Simulation summary

DFT (r2SCAN) run on C8H10Br2Cl4N6O2Pd (space group P-1) finished: r2SCAN gap without the coupling = 2.21 eV